Crystal	Space group	System	Theory	Lowest plasmon resonance energy (max-conductivity or avg. polarization) [eV]
AgBiNa$_{2}$	P4/mmm	-	r2SCAN+rVV10, for the best-conducting or the mean polarisation	4.28
CsCl-type MgTl	-	-	r2SCAN+rVV10, for the best-conducting or the mean polarisation	2.27
Li5Hg2Bi5	P4mm	wavelength: 633, thickness: 10	PBE, for the best-conducting or the mean polarisation	11.31
BiPbTe	P3m1	-	r2SCAN+rVV10, for the best-conducting or the mean polarisation	6.25
CN$_{2}$NbZr$_{2}$	P3m1	wavelength: 800, thickness: 10	PBEsol, for the best-conducting or the mean polarisation	2.66
Ag$_{3}$Mg$_{5}$Sb	P6$_{3}$/mcm	-	r2SCAN, for the best-conducting or the mean polarisation	11.30
Bi$_{4}$SiTe$_{5}$	I4/m	-	r2SCAN, for the best-conducting or the mean polarisation	5.61
BaBeSn3	Pm-3m	-	r2SCAN, for the best-conducting or the mean polarisation	12.15